Simulation summary

crystal & symmetry & theory & remark & net moment per formula unit [μB] \\
\hline
InSbSe₂ & R3̄m & r²SCAN+rVV10 & - & 0.00 \\
GdNi₃ & R3̄m & r2SCAN & - & 6.54 \\
AgO₁₂Pb₂V₃Zn₂ & I4₁/acd & r²SCAN+U & - & 0.00 \\
C54 TiSi2 & Fddd & r2SCAN & - & 0.00 \\
HfNiO₈Ta₂ & Cmm2 & PBE & - & 0.00 \\
Ti4Ta5O & Immm & r2SCAN & the magnetic order is undecided & 0.00 \\
CCo₂CrZn & P4/mmm & r2SCAN & - & 4.5 \\
FeMo₂O₈Rb & P3̄m1 & r²SCAN+U & the magnetic order is undecided & 0.00 \\
CaO₇Si₂V & Cmcm & PBE+U & another spin order may be lower & 1.00 \\
Bi₄CsSeV₃ & P6/mmm & r2SCAN & the magnetic order is undecided & 1.22 \\
Bi₂Cs₂O₇V₂ & Imm2 & PBE+U & another spin order may be lower & 4.00 \\
Cu₂HgS₄Si & I4̄ & r2SCAN & - & 0.00 \\